DFT results

According to SevenNet-0 (machine-learned potential), RuCu5Ni4Co4 (Pm) has a volume of the conventional unit cell of 161.5 Å³, a number of atoms in the cell of 14 and a volume per atom of 11.53 Å³.

At the vdW-DF2 level, AlBNP (Pmc21) shows a volume of the unit cell (Z = 2) of 97.19 Å³.

According to HSEsol, SnK2Te5 (I4/mcm) has a cell volume V of 1084 Å³ and a number of formula units Z of 4.

According to DFT-PBE, InBSi (P63/mmc) has a volume of the conventional unit cell (6 atoms) of 107.2 Å³.

At the DFT-PBEsol level, Sn2Mo3V3 (R-3) shows a unit cell volume (hexagonal axes) of 740.2 Å³, a number of atoms in the cell of 48 and a volume per atom of 15.42 Å³.

At the DFT (LDA) level, AlZnAu2Li (P3m1) shows a volume of the conventional unit cell (5 atoms) of 80.92 Å³.

According to r²SCAN+rVV10, Ag4Mg2Ba (I4/mmm) has a unit cell volume (Z = 2) of 307.3 Å³ and a volume per atom of 21.95 Å³.

According to DFT-r2SCAN, ZnMgTh6C2 (Fm-3m) has a conventional cell volume of 1050 Å³ and a number of formula units Z of 4.

According to DFT-r2SCAN, Au2PtBa3As3 (R32) has a cell volume (hexagonal axes, Z = 3) of 732.9 Å³.

At the r²SCAN+rVV10 level, WMgO4 (P21/c) shows a volume of the unit cell (Z = 4) of 642.9 Å³.

At the DFT-HSE06 level, X1-Ho2SiO5 shows a unit cell volume (Z = 4) of 394.2 Å³ and a volume per atom of 12.32 Å³.

According to DFT-HSE06, In2AlGaSe4 (I-42m) has a cell volume V of 413.4 Å³ and a number of atoms in the cell of 16.

According to DFT-PBEsol, Cu2GaLaCa2Se6 (Pm) has a cell volume V (12 atoms) of 276.5 Å³.

At the r²SCAN+rVV10 level, BiNaS2 (P2/c) shows a cell volume V (Z = 6) of 556.8 Å³.

At the DFT-PBEsol level, Zn2SrMgO4 (I-42m) shows a unit cell volume (Z = 2) of 201.3 Å³.

According to DFT-r2SCAN, LaScS2 (R3m) has a unit cell volume (hexagonal axes, Z = 3) of 260.2 Å³.

According to DFT-r2SCAN, CoFe3MnB5 (P21/m) has a conventional cell volume of 160.8 Å³ and a number of atoms in the cell of 20.

At the DFT (LDA) level, PbZn2GeP4 (I-4) shows a unit cell volume (16 atoms) of 333.1 Å³.

According to DFT-PBEsol, Y2BaSeS2 (C2/m) has a volume of the conventional unit cell (Z = 4) of 580.4 Å³.

According to DFT-r2SCAN, Rb4STe (R-3m) has a unit cell volume (hexagonal axes) of 818.1 Å³ and a number of formula units Z of 3.

According to r²SCAN+U, NiCaH3BP2O10 (C2/c) has a cell volume V of 702.7 Å³ and a number of formula units Z of 4.

At the DFT-r2SCAN level, NbCuCs2Se4 (Fddd) shows a unit-cell volume (Z = 8) of 2204 Å³.

According to DFT-r2SCAN, Cs2MnBr4 (P42/nnm) has a conventional cell volume of 565.3 Å³ and a number of atoms in the cell of 14.

At the DFT-r2SCAN level, VNa3S2Se2 (Fmm2) shows a unit-cell volume of 748.7 Å³ and a number of atoms in the cell of 32.

At the r²SCANh level, GaSc6Bi17O36 (P1) shows a unit cell volume (60 atoms) of 939.6 Å³.

According to DFT-r2SCAN, Zn3STe2 (Cc) has a volume of the conventional unit cell of 605.6 Å³ and a number of atoms in the cell of 24.

According to DFT-PBEsol, ScGaIn4N6 (P3) has a unit-cell volume of 174.3 Å³ and a number of formula units Z of 1.

According to r²SCAN+D4, IrHo (Pm-3m) has a volume of the conventional unit cell of 38.46 Å³ and a number of formula units Z of 1.

At the DFT-PBEsol level, HfCa6Se6S2 (I4/mmm) shows a unit cell volume (30 atoms) of 769.7 Å³.

According to HSE06+D3, ThCoCl6 (C2/c) has a cell volume (32 atoms) of 779.2 Å³ and a volume per atom of 24.35 Å³.

According to PET-OMAD-S (machine-learned potential), VTiC2 (P4/mmm) has a cell volume of 37.06 Å³ and a number of atoms in the cell of 4.

According to DFT-r2SCAN, anti-ThCr2Si2-type BiEr2O2 (I4/mmm) has a conventional cell volume (Z = 2) of 204.2 Å³ and a volume per atom of 20.42 Å³.